First-principles data

B2 Cr1 Ti1 (Amm2)
functional: DFT (r2SCAN)
interband part of Im ε(ω) at a photon energy of 0.5 eV: 62
interband part of Im ε(ω) at a photon energy of 0.75 eV: 57
interband part of Im ε(ω) at a photon energy of 1 eV: 50
interband part of Im ε(ω) at a photon energy of 1.25 eV: 44
interband part of Im ε(ω) at a photon energy of 1.5 eV: 31
interband part of Im ε(ω) at a photon energy of 2 eV: 19

Hf3 Mn2 Rh1 (P4/mmm)
functional: DFT (r2SCAN)
interband part of Im ε(ω) at a photon energy of 3 eV: 21
interband part of Im ε(ω) at a photon energy of 5 eV: 12

Nb5MoRu2 (I4/mmm)
functional: DFT (r2SCAN)
interband part of Im ε(ω) at a photon energy of 3 eV: 21
interband part of Im ε(ω) at a photon energy of 5 eV: 17

As1 In2 Ni8 (P4/mmm)
functional: DFT (r2SCAN)
interband part of Im ε(ω) at a photon energy of 0.5 eV: 64
interband part of Im ε(ω) at a photon energy of 0.75 eV: 83
interband part of Im ε(ω) at a photon energy of 1 eV: 70
interband part of Im ε(ω) at a photon energy of 1.25 eV: 48
interband part of Im ε(ω) at a photon energy of 1.5 eV: 31
interband part of Im ε(ω) at a photon energy of 2 eV: 16

Li4 P3 (Pnma)
functional: DFT (r2SCAN)
interband part of Im ε(ω) at a photon energy of 0.5 eV: 1.6
interband part of Im ε(ω) at a photon energy of 0.75 eV: 2.0
interband part of Im ε(ω) at a photon energy of 1 eV: 2.0
interband part of Im ε(ω) at a photon energy of 1.25 eV: 2.1
interband part of Im ε(ω) at a photon energy of 1.5 eV: 3.1
interband part of Im ε(ω) at a photon energy of 2 eV: 7.4

As1 Mg1 Pd2 (Cmcm)
functional: DFT (r2SCAN)
interband part of Im ε(ω) at a photon energy of 0.5 eV: 69
interband part of Im ε(ω) at a photon energy of 0.75 eV: 35
interband part of Im ε(ω) at a photon energy of 1 eV: 25
interband part of Im ε(ω) at a photon energy of 1.25 eV: 22
interband part of Im ε(ω) at a photon energy of 1.5 eV: 19
interband part of Im ε(ω) at a photon energy of 2 eV: 12

Ir1 Sc1 Si1 (Pnma)
functional: DFT (r2SCAN)
interband part of Im ε(ω) at a photon energy of 3 eV: 13
interband part of Im ε(ω) at a photon energy of 5 eV: 10

Ge1 La4 Zn3 (P4/mmm)
functional: DFT (r2SCAN)
interband part of Im ε(ω) at a photon energy of 0.5 eV: 79
interband part of Im ε(ω) at a photon energy of 0.75 eV: 47
interband part of Im ε(ω) at a photon energy of 1 eV: 34
interband part of Im ε(ω) at a photon energy of 1.25 eV: 32
interband part of Im ε(ω) at a photon energy of 1.5 eV: 26
interband part of Im ε(ω) at a photon energy of 2 eV: 22

MgPdIn (Pnma)
functional: DFT (r2SCAN)
interband part of Im ε(ω) at a photon energy of 3 eV: 11
interband part of Im ε(ω) at a photon energy of 5 eV: 4.5

Ag1 Ca1 Pd1 Zn1 (R3m)
functional: DFT (r2SCAN)
interband part of Im ε(ω) at a photon energy of 3 eV: 6.4
interband part of Im ε(ω) at a photon energy of 5 eV: 4.0

Al1 Cu1 Ir1 Sc1 (F-43m)
functional: DFT (r2SCAN)
interband part of Im ε(ω) at a photon energy of 0.5 eV: 60
interband part of Im ε(ω) at a photon energy of 0.75 eV: 37
interband part of Im ε(ω) at a photon energy of 1 eV: 22
interband part of Im ε(ω) at a photon energy of 1.25 eV: 15
interband part of Im ε(ω) at a photon energy of 1.5 eV: 7.0
interband part of Im ε(ω) at a photon energy of 2 eV: 8.7

Cu1 In1 Se2 Te1 Zr1 (Cmcm)
functional: r²SCAN+rVV10
interband part of Im ε(ω) at a photon energy of 3 eV: 10
interband part of Im ε(ω) at a photon energy of 5 eV: 8.8

Hf1 Ti1 Zn1 (P4/nmm)
functional: DFT (r2SCAN)
interband part of Im ε(ω) at a photon energy of 0.5 eV: 18
interband part of Im ε(ω) at a photon energy of 0.75 eV: 25
interband part of Im ε(ω) at a photon energy of 1 eV: 29
interband part of Im ε(ω) at a photon energy of 1.25 eV: 22
interband part of Im ε(ω) at a photon energy of 1.5 eV: 25
interband part of Im ε(ω) at a photon energy of 2 eV: 23

Hg1 In1 (R-3m)
functional: DFT (r2SCAN)
interband part of Im ε(ω) at a photon energy of 3 eV: 6.8
interband part of Im ε(ω) at a photon energy of 5 eV: 1.8

Au1 Ca2 Ga5 (Cmcm)
functional: DFT (r2SCAN)
interband part of Im ε(ω) at a photon energy of 3 eV: 17
interband part of Im ε(ω) at a photon energy of 5 eV: 4.8

La1 Pt1 Zn2 (Cmcm)
functional: DFT (r2SCAN)
interband part of Im ε(ω) at a photon energy of 0.5 eV: 66
interband part of Im ε(ω) at a photon energy of 0.75 eV: 36
interband part of Im ε(ω) at a photon energy of 1 eV: 29
interband part of Im ε(ω) at a photon energy of 1.25 eV: 22
interband part of Im ε(ω) at a photon energy of 1.5 eV: 19
interband part of Im ε(ω) at a photon energy of 2 eV: 22

Au2 Pt1 Y1 (I-4m2)
functional: DFT (r2SCAN)
interband part of Im ε(ω) at a photon energy of 0.5 eV: 9.9
interband part of Im ε(ω) at a photon energy of 0.75 eV: 16
interband part of Im ε(ω) at a photon energy of 1 eV: 15
interband part of Im ε(ω) at a photon energy of 1.25 eV: 20
interband part of Im ε(ω) at a photon energy of 1.5 eV: 23
interband part of Im ε(ω) at a photon energy of 2 eV: 24

ordered LaSe₀.₂₅S₀.₇₅ (Pm-3m)
functional: r²SCAN+rVV10
interband part of Im ε(ω) at a photon energy of 0.5 eV: 8.2
interband part of Im ε(ω) at a photon energy of 0.75 eV: 4.8
interband part of Im ε(ω) at a photon energy of 1 eV: 2.9
interband part of Im ε(ω) at a photon energy of 1.25 eV: 2.0
interband part of Im ε(ω) at a photon energy of 1.5 eV: 1.8
interband part of Im ε(ω) at a photon energy of 2 eV: 1.6

Ir2 Pd1 Sc4 Zn1 (R-3m)
functional: DFT (r2SCAN)
interband part of Im ε(ω) at a photon energy of 3 eV: 7.9
interband part of Im ε(ω) at a photon energy of 5 eV: 14

Cu5 Pt6 Sn1 (Cmmm)
functional: DFT (r2SCAN)
interband part of Im ε(ω) at a photon energy of 3 eV: 14
interband part of Im ε(ω) at a photon energy of 5 eV: 5.8

In1 Ir2 La3 Mg3 (P-62m)
functional: DFT (r2SCAN)
interband part of Im ε(ω) at a photon energy of 3 eV: 14
interband part of Im ε(ω) at a photon energy of 5 eV: 6.6

Al2 Au1 Ba1 Sn1 (I4mm)
functional: DFT (r2SCAN)
interband part of Im ε(ω) at a photon energy of 3 eV: 16
interband part of Im ε(ω) at a photon energy of 5 eV: 5.8

Pd1 Sn2 Sr1 (Cmcm)
functional: DFT (r2SCAN)
interband part of Im ε(ω) at a photon energy of 3 eV: 15
interband part of Im ε(ω) at a photon energy of 5 eV: 5.2

ordered Mg₁.₅Zn₀.₅In (P4/mmm)
functional: DFT (r2SCAN)
interband part of Im ε(ω) at a photon energy of 0.5 eV: 33
interband part of Im ε(ω) at a photon energy of 0.75 eV: 13
interband part of Im ε(ω) at a photon energy of 1 eV: 9.5
interband part of Im ε(ω) at a photon energy of 1.25 eV: 34
interband part of Im ε(ω) at a photon energy of 1.5 eV: 20
interband part of Im ε(ω) at a photon energy of 2 eV: 28